First-principles data

With r2SCAN, we obtain for CuPt₆Zr (space group #123) (at 4 GPa) a DOS within ~0.2 eV of EF of 0.818 states/eV per atom.